We ran revPBE on RbCsCuBr4 [#119] (remark: doubtful: the run may have ended in a false, metastable or unconverged electronic or spin state) and found that its total spin moment per formula unit is 0.00 μB.
When K3Mo10O30 [C2/m] is calculated with SCAN, the magnetic moment per formula unit is 0.00 μB.